r²SCAN shifted to the HSE06 gap gives Ra₂AcSbO₆ (R3̄) a lowest photon energy with direct absorption coefficient α_dir ≥ 1 μm⁻¹ of 5.66 eV, a calculated energy difference ΔE (absorption onset minus band gap) of 0.62 eV, a lowest photon energy with direct absorption coefficient α_dir ≥ 10 μm⁻¹ of 6.29 eV, a direct-transition absorption coefficient α(589 nm) of 0.00 per μm and an ideal PCE at 0.5 μm absorber thickness (direct transitions only) of 0.0 %. r²SCAN+U shifted to the HSE06 gap predicts that BiMn2O2(PO4) (Pnma) has a lowest photon energy with direct absorption coefficient α_dir ≥ 1 μm⁻¹ of 4.44 eV, a calculated energy difference ΔE (absorption onset minus band gap) of 1.10 eV, a lowest photon energy with direct absorption coefficient α_dir ≥ 10 μm⁻¹ of 5.16 eV, a direct-transition absorption coefficient α(589 nm) of 0.00 per μm and an ideal PCE at 0.5 μm absorber thickness (direct transitions only) of 0.4 %. r²SCAN+rVV10 shifted to the HSE06 gap gives C₆H₁₂PON₃ (R3m) a lowest photon energy with direct absorption coefficient α_dir ≥ 1 μm⁻¹ of 5.84 eV, a calculated energy difference ΔE (absorption onset minus band gap) of 0.40 eV, a lowest photon energy with direct absorption coefficient α_dir ≥ 10 μm⁻¹ of 7.01 eV, a direct-transition absorption coefficient α(589 nm) of 0.00 per μm and an ideal PCE at 0.5 μm absorber thickness (direct transitions only) of 0.0 %. r²SCAN+rVV10 shifted to the HSE06 gap predicts that C₁₂H₁₅NO₈S (P2₁) has a lowest photon energy with direct absorption coefficient α_dir ≥ 1 μm⁻¹ of 6.55 eV, a calculated energy difference ΔE (absorption onset minus band gap) of 0.06 eV, a lowest photon energy with direct absorption coefficient α_dir ≥ 10 μm⁻¹ of 6.55 eV, a direct-transition absorption coefficient α(589 nm) of 0.00 per μm and an ideal PCE at 0.5 μm absorber thickness (direct transitions only) of 0.0 %. r²SCAN+rVV10 shifted to the HSE06 gap predicts that C19H16FeOS (P1) has a lowest photon energy with direct absorption coefficient α_dir ≥ 1 μm⁻¹ of 3.93 eV, a calculated energy difference ΔE (absorption onset minus band gap) of 0.03 eV, a lowest photon energy with direct absorption coefficient α_dir ≥ 10 μm⁻¹ of 4.56 eV, a direct-transition absorption coefficient α(589 nm) of 0.00 per μm and an ideal PCE at 0.5 μm absorber thickness (direct transitions only) of 0.1 %. r²SCAN shifted to the HSE06 gap predicts that Na₃Ca(CO₃)(PO₄) (P2₁/m) has a lowest photon energy with direct absorption coefficient α_dir ≥ 1 μm⁻¹ of 7.49 eV, a calculated energy difference ΔE (absorption onset minus band gap) of 1.29 eV, a lowest photon energy with direct absorption coefficient α_dir ≥ 10 μm⁻¹ of 8.03 eV, a direct-transition absorption coefficient α(589 nm) of 0.00 per μm and an ideal PCE at 0.5 μm absorber thickness (direct transitions only) of 0.0 %. r²SCAN shifted to the HSE06 gap gives CuO (I4/m) a lowest photon energy with direct absorption coefficient α_dir ≥ 1 μm⁻¹ of 3.07 eV, a calculated energy difference ΔE (absorption onset minus band gap) of 0.31 eV, a lowest photon energy with direct absorption coefficient α_dir ≥ 10 μm⁻¹ of 3.17 eV, a direct-transition absorption coefficient α(589 nm) of 0.00 per μm and an ideal PCE at 0.5 μm absorber thickness (direct transitions only) of 3.3 %. r²SCAN+rVV10 shifted to the HSE06 gap predicts that C₂₀H₁₃IO₂S (P1̄) has a lowest photon energy with direct absorption coefficient α_dir ≥ 1 μm⁻¹ of 3.68 eV, a calculated energy difference ΔE (absorption onset minus band gap) of 0.01 eV, a lowest photon energy with direct absorption coefficient α_dir ≥ 10 μm⁻¹ of 3.70 eV, a direct-transition absorption coefficient α(589 nm) of 0.00 per μm and an ideal PCE at 0.5 μm absorber thickness (direct transitions only) of 0.6 %. r²SCAN+rVV10 shifted to the HSE06 gap predicts that C₁₂H₂₄N₃O₁₂Sm (R3) (remark: 4f levels left out) has a lowest photon energy with direct absorption coefficient α_dir ≥ 1 μm⁻¹ of 6.71 eV, a calculated energy difference ΔE (absorption onset minus band gap) of 0.09 eV, a lowest photon energy with direct absorption coefficient α_dir ≥ 10 μm⁻¹ of 6.75 eV, a direct-transition absorption coefficient α(589 nm) of 0.00 per μm and an ideal PCE at 0.5 μm absorber thickness (direct transitions only) of 0.0 %. r²SCAN+rVV10 shifted to the HSE06 gap gives C₄H₆FN₃Zn (I4̄2d) a lowest photon energy with direct absorption coefficient α_dir ≥ 1 μm⁻¹ of 6.39 eV, a calculated energy difference ΔE (absorption onset minus band gap) of 0.09 eV, a lowest photon energy with direct absorption coefficient α_dir ≥ 10 μm⁻¹ of 6.53 eV, a direct-transition absorption coefficient α(589 nm) of 0.00 per μm and an ideal PCE at 0.5 μm absorber thickness (direct transitions only) of 0.0 %. r²SCAN+rVV10 shifted to the HSE06 gap predicts that C12H26N6O8 (P-1) has a lowest photon energy with direct absorption coefficient α_dir ≥ 1 μm⁻¹ of 6.67 eV, a calculated energy difference ΔE (absorption onset minus band gap) of 0.09 eV, a lowest photon energy with direct absorption coefficient α_dir ≥ 10 μm⁻¹ of 7.01 eV, a direct-transition absorption coefficient α(589 nm) of 0.00 per μm and an ideal PCE at 0.5 μm absorber thickness (direct transitions only) of 0.0 %. r²SCAN shifted to the HSE06 gap gives RbCuF₃ (P4/mbm) a lowest photon energy with direct absorption coefficient α_dir ≥ 1 μm⁻¹ of 4.64 eV, a calculated energy difference ΔE (absorption onset minus band gap) of 0.03 eV, a lowest photon energy with direct absorption coefficient α_dir ≥ 10 μm⁻¹ of 4.64 eV, a direct-transition absorption coefficient α(589 nm) of 0.00 per μm and an ideal PCE at 0.5 μm absorber thickness (direct transitions only) of 0.0 %. r²SCAN+rVV10 shifted to the HSE06 gap gives FrYCdS₃ (Cmcm) a lowest photon energy with direct absorption coefficient α_dir ≥ 1 μm⁻¹ of 3.72 eV, a calculated energy difference ΔE (absorption onset minus band gap) of 0.05 eV, a lowest photon energy with direct absorption coefficient α_dir ≥ 10 μm⁻¹ of 4.17 eV, a direct-transition absorption coefficient α(589 nm) of 0.00 per μm and an ideal PCE at 0.5 μm absorber thickness (direct transitions only) of 0.5 %. r²SCAN+rVV10 shifted to the HSE06 gap predicts that C₁₈H₁₇N₃S₂ (P2₁) has a lowest photon energy with direct absorption coefficient α_dir ≥ 1 μm⁻¹ of 3.16 eV, a calculated energy difference ΔE (absorption onset minus band gap) of 0.02 eV, a lowest photon energy with direct absorption coefficient α_dir ≥ 10 μm⁻¹ of 3.20 eV, a direct-transition absorption coefficient α(589 nm) of 0.00 per μm and an ideal PCE at 0.5 μm absorber thickness (direct transitions only) of 2.8 %. r²SCAN+U shifted to the HSE06 gap gives LiTl₂Cr₃F₁₂ (C2) a lowest photon energy with direct absorption coefficient α_dir ≥ 1 μm⁻¹ of 5.61 eV, a calculated energy difference ΔE (absorption onset minus band gap) of 0.67 eV, a lowest photon energy with direct absorption coefficient α_dir ≥ 10 μm⁻¹ of 7.19 eV, a direct-transition absorption coefficient α(589 nm) of 0.00 per μm and an ideal PCE at 0.5 μm absorber thickness (direct transitions only) of 0.0 %. r²SCAN+rVV10 shifted to the HSE06 gap predicts that C₆H₁₅AgF₆N₃P (P1̄) has a lowest photon energy with direct absorption coefficient α_dir ≥ 1 μm⁻¹ of 5.60 eV, a calculated energy difference ΔE (absorption onset minus band gap) of 0.36 eV, a lowest photon energy with direct absorption coefficient α_dir ≥ 10 μm⁻¹ of 7.52 eV, a direct-transition absorption coefficient α(589 nm) of 0.00 per μm and an ideal PCE at 0.5 μm absorber thickness (direct transitions only) of 0.0 %. r²SCAN shifted to the HSE06 gap predicts that InAsO4 (I41/a) has a lowest photon energy with direct absorption coefficient α_dir ≥ 1 μm⁻¹ of 3.49 eV, a calculated energy difference ΔE (absorption onset minus band gap) of 0.07 eV, a lowest photon energy with direct absorption coefficient α_dir ≥ 10 μm⁻¹ of 5.11 eV, a direct-transition absorption coefficient α(589 nm) of 0.00 per μm and an ideal PCE at 0.5 μm absorber thickness (direct transitions only) of 1.2 %. r²SCAN+rVV10 shifted to the HSE06 gap gives C₇H₈N₂S (P2₁/c) a lowest photon energy with direct absorption coefficient α_dir ≥ 1 μm⁻¹ of 3.77 eV, a calculated energy difference ΔE (absorption onset minus band gap) of 0.02 eV, a lowest photon energy with direct absorption coefficient α_dir ≥ 10 μm⁻¹ of 3.90 eV, a direct-transition absorption coefficient α(589 nm) of 0.00 per μm and an ideal PCE at 0.5 μm absorber thickness (direct transitions only) of 0.4 %. r²SCAN shifted to the HSE06 gap predicts that Ba₄LuSbO₈ (Cmmm) has a lowest photon energy with direct absorption coefficient α_dir ≥ 1 μm⁻¹ of 5.12 eV, a calculated energy difference ΔE (absorption onset minus band gap) of 0.51 eV, a lowest photon energy with direct absorption coefficient α_dir ≥ 10 μm⁻¹ of 6.03 eV, a direct-transition absorption coefficient α(589 nm) of 0.00 per μm and an ideal PCE at 0.5 μm absorber thickness (direct transitions only) of 0.0 %. r²SCAN+rVV10 shifted to the HSE06 gap predicts that Rb2H4TeO6 (C2/c) has a lowest photon energy with direct absorption coefficient α_dir ≥ 1 μm⁻¹ of 5.15 eV, a calculated energy difference ΔE (absorption onset minus band gap) of 0.37 eV, a lowest photon energy with direct absorption coefficient α_dir ≥ 10 μm⁻¹ of 6.17 eV, a direct-transition absorption coefficient α(589 nm) of 0.00 per μm and an ideal PCE at 0.5 μm absorber thickness (direct transitions only) of 0.0 %. r²SCAN shifted to the HSE06 gap gives CaPb(BO₃)₂ (R3̄) a lowest photon energy with direct absorption coefficient α_dir ≥ 1 μm⁻¹ of 4.19 eV, a calculated energy difference ΔE (absorption onset minus band gap) of 0.56 eV, a lowest photon energy with direct absorption coefficient α_dir ≥ 10 μm⁻¹ of 4.49 eV, a direct-transition absorption coefficient α(589 nm) of 0.00 per μm and an ideal PCE at 0.5 μm absorber thickness (direct transitions only) of 0.0 %. r²SCAN shifted to the HSE06 gap gives LiPbPuO5 (C2/c) a lowest photon energy with direct absorption coefficient α_dir ≥ 1 μm⁻¹ of 2.88 eV, a calculated energy difference ΔE (absorption onset minus band gap) of 0.05 eV, a lowest photon energy with direct absorption coefficient α_dir ≥ 10 μm⁻¹ of 3.25 eV, a direct-transition absorption coefficient α(589 nm) of 0.00 per μm and an ideal PCE at 0.5 μm absorber thickness (direct transitions only) of 5.9 %. r²SCAN+rVV10 shifted to the HSE06 gap gives C6I2F4 (P21/c) a lowest photon energy with direct absorption coefficient α_dir ≥ 1 μm⁻¹ of 4.27 eV, a calculated energy difference ΔE (absorption onset minus band gap) of 0.24 eV, a lowest photon energy with direct absorption coefficient α_dir ≥ 10 μm⁻¹ of 4.68 eV, a direct-transition absorption coefficient α(589 nm) of 0.00 per μm and an ideal PCE at 0.5 μm absorber thickness (direct transitions only) of 0.0 %. r²SCAN+rVV10 shifted to the HSE06 gap predicts that CaCd(OH)₂Cl₂ (P3m1) has a lowest photon energy with direct absorption coefficient α_dir ≥ 1 μm⁻¹ of 5.09 eV, a calculated energy difference ΔE (absorption onset minus band gap) of 0.18 eV, a lowest photon energy with direct absorption coefficient α_dir ≥ 10 μm⁻¹ of 5.78 eV, a direct-transition absorption coefficient α(589 nm) of 0.00 per μm and an ideal PCE at 0.5 μm absorber thickness (direct transitions only) of 0.0 %.